DFT results

When Hg(IO3)2 (P3) is calculated with PET-MAD, harmonic (on a structure that the potential relaxed and DFT didn't), the ω_upper/ω_lower of the lowest phonon gap (MLIP, 1 if none) is 1.06, the vibrational zero-point energy calculated with a machine learning force field is 57.5 meV atom⁻¹, the S_vib (298 K, MLIP) is 242.1 J/(mol K) and the lattice specific heat C_v at 298 K (harmonic phonons, ML potential) is 179.1 J/(mol K).
We ran DFT (PBEsol) on half-Heusler LuNiSb (F-43m) and found that its lowest zone-centre optic mode frequency (negative when imaginary) is 161.1 cm^-1, its average linear thermal expansion coefficient at 300 K is 10.27 ppm/°C, its average Grüneisen parameter at 300 K is 1.646, its C_p(300 K) is 72.69 J/(mol K) and its entropy at 298.15 K is 107.07 J/(mol K).
We ran r2SCAN, harmonic, at constant volume on LuIr2BeB (I4mm) (element: Ir) and found that its constant-volume heat capacity at 298 K (r2SCAN, harmonic approximation) is 104.0 J/(mol K).
We ran PBEsol, harmonic, at constant volume on NaCuO2 (Cmcm) and found that its harmonic C_v(298 K) from PBEsol is 78.8 J/(mol K).